[r2SCAN+SOC] Au1 Fe1 Zr2 (P4/mmm, tetragonal): orbital moments (spins along c, Fe) = 0.045 μB, orbital moments (spins along a, Fe) = 0.048 μB